DFT results

With HSE06, we obtain for La4Cu2LiZnSi4 (Imm2) a volume of the conventional unit cell (Z = 2) of 530.9 Å³.